First-principles data

crystal; symmetry; case; functional; remark; result; measured
orthorhombic Zr4BN; Imma, #74; -; r2SCAN; -; "unscreened intraband plasma energy 2.61 eV; minimum unscreened ħω_p over polarizations 2.42 eV; lowest plasmon energy 16.08 eV; localised surface plasmon Q factor (−ε1/ε2) for 633 nm light 0.24; solar absorptance of an opaque sample 45 %; VLT (10 nm film) 35 %"; -
monoclinic ZrO2; P21/c; N on O's site, site 4e at 0.43 0.17 0.66; HSE06; further charges may be stable; "zero-phonon line for electron capture in charge state 0 3.20 eV; relaxation energy for electron capture in charge state 0 1.28 eV; average vibrational quantum for electron capture by a centre of charge 0 54 meV; S (Huang–Rhys, lower bound) for e⁻ capture at q = 0 23.4; configuration-coordinate crossing-point barrier for electron capture by the 0 charge state 0.72 eV; luminescence peak if a centre of charge 0 captures an electron radiatively 1.92 eV"; -
monoclinic RbLuFeS3; P21/m, #11; -; HSE06; -; computed direct band gap 1.91 eV; -
tetragonal Ca2P; I4/mmm, #139; -; r2SCAN+rVV10; -; "unscreened plasma frequency 0.87 eV; Fermi velocity vF (rms) 1.63 ×10⁵ m/s; ρλ 120 ×10⁻¹⁶ Ω m²; minimum unscreened plasma frequency 0.32 eV; Drude plasma energy (maximum over directions) 1.04 eV; electrical resistivity times electron mean free path (ρ·λ) for transport along the best axis 86.2 ×10⁻¹⁶ Ω m²"; -
triclinic TiNb2O5; P-1, #2; -; r2SCAN+U; -; "maximum local magnetic moment 0.60 Bohr magnetons; volume magnetization μ0M 0.00 T; energy advantage of parallel spin alignment over the best alternative arrangement -3 meV per magnetic atom"; -
Na14Fe2O9; P-1; -; r2SCAN+U; -; "Vzz(Fe) 19.1 ×10²¹ V/m²; electric field gradient asymmetry η at the iron nucleus 0.01"; -
monoclinic Ba2V5O8(PO4)4; Cm, #8; -; r2SCAN+U; -; "E_hull 12 meV/atom; crystallographic density Dx 3.46 g/cm3"; -
TiRhPt6BeSi; Cmmm; -; r2SCAN; -; magnetic moment 0.0 μB per atom; -
amorphous Sc2O3; -; interstitial H, mean over sites; HSE06; "this method missed its lab check; a learned potential made the glass"; "E_vert(0→+1) referenced to the valence band maximum 3.28 eV; EC − Et, vertical transition 0 → +1 2.13 eV; E_vert(-1→0) referenced to the valence band maximum 0.25 eV; EC − Et, vertical transition -1 → 0 5.23 eV"; -
trigonal BiInS2; P3m1, #156; -; r2SCAN+rVV10; -; "E_exfol 13.4 meV Å⁻²; energy per atom required to isolate a layer from the bulk 46 meV/atom; exfoliation energy for a more favorable stacking order 23.2 meV Å⁻²; vacuum level difference between the two sides of the monolayer 0.90 eV"; -
La2GeAt2; R-3m; -; r2SCAN shifted to the HSE06 gap+SOC; -; "computed E_onset − Eg 0.23 eV; direct absorption onset at α = 10 μm⁻¹ 0.79 eV; absorption coefficient at 589 nm from direct transitions 20 per μm; theoretical maximum power conversion efficiency of a 0.5 μm thick solar cell from direct absorption 9.9 %"; -
trigonal MnNi2Sn2(0001) surface; P-3m1, #164; -; r2SCAN; -; surface energy σ 0.8 J/m^2; -
rhombohedral MnPt3O8; R-3m, #166; 2D sheet, 2 layers; LDA; not the ground state; energy of cleavage 0.2 J/m^2; -
Ca3CrN3; P63/m; -; r2SCAN; -; number of interstitial electrons per formula unit 0.25; -
tetragonal aluminum thiophosphate (AlPS4); P-42c, #112; interstitial S; HSE06; -; "(1+/0) level relative to the valence band maximum 0.27 eV; (1+/0) level's depth below the conduction band minimum 3.45 eV; (0/2−) level relative to the valence band maximum 2.92 eV; (0/2−) level's depth below the conduction band minimum 0.80 eV"; -
monoclinic CaCrF5; C2/c, #15; -; r2SCAN+U; -; Weiss temperature -6.6 K; Curie-Weiss temperature = -28 K (powder, magnetic susceptibility)